Calculated properties

compound  symmetry  method  absorption cross section per unit volume of a small sphere in water from 400 to 700 nm [μm²/μm³]  absorption cross section per unit volume of a small sphere in water from 700 to 1350 nm [μm²/μm³]
trigonal Y₃Sb₂As  P3̄m1  r2SCAN+rVV10  12  4.8
orthorhombic La₄Ge₂N  Cmce  r2SCAN  14  6.0
Nb4W3Rh  Pmmm  r2SCAN  12  2.7
orthorhombic ScCuAl₄  Cmcm  r2SCAN  9.3  3.7